{"formula": "tetragonal SnGa2S", "sg": "I-42d, tetragonal", "xc": "r²SCAN", "volume of the unit cell (Z = 4) [Å³]": 400.0}
{"formula": "orthorhombic Zn2Ca3Ge3", "sg": "Cmcm, orthorhombic", "xc": "r²SCAN", "unit cell volume (Z = 4) [Å³]": 732.8}
{"formula": "CdZn3Te4", "sg": "P-43m", "xc": "r²SCAN", "unit-cell volume [Å³]": 241.4, "number of atoms in the cell": 8, "volume per atom [Å³]": 30.18}
{"formula": "orthorhombic AuGdBaTe3", "sg": "Cmcm, orthorhombic", "xc": "GGA-PBE", "unit-cell volume [Å³]": 789.8, "number of formula units Z": 4}
{"formula": "tetragonal In2Zn2ZrHf3", "sg": "I4mm, tetragonal", "xc": "r²SCAN", "unit cell volume [Å³]": 314.4, "number of formula units Z": 2}
{"formula": "monoclinic CrYO3", "sg": "C2/c, monoclinic", "xc": "r2SCAN+U", "unit cell volume [Å³]": 441.2, "number of formula units Z": 8, "volume per atom [Å³]": 11.03}
{"formula": "monoclinic In2Cu3Ag3", "sg": "Pm, monoclinic", "xc": "LDA", "cell volume (Z = 1) [Å³]": 121.6}
{"formula": "tetragonal Zn2TlLiO4", "sg": "I-42m, tetragonal", "xc": "r²SCAN", "unit cell volume [Å³]": 202.4, "number of formula units Z": 2}
{"formula": "hexagonal Zn15Au", "sg": "P-6m2, hexagonal", "xc": "r²SCAN", "conventional cell volume [Å³]": 228.5, "number of formula units Z": 1, "volume per atom [Å³]": 14.28}
{"formula": "NaSrAlH6", "sg": "F-43m", "xc": "PET-OMAD-S+D3(BJ) (machine-learned potential)", "conventional cell volume [Å³]": 370.8, "number of atoms in the cell": 36}
{"formula": "TiNbO4", "sg": "Cmmm", "xc": "PW91", "unit-cell volume (Z = 2) [Å³]": 136.0}
{"formula": "MgAl2O4 spinel", "sg": "Fd-3m", "xc": "rigid-ion Morse (force field)", "unit cell volume (Z = 8) [Å³]": 525.9}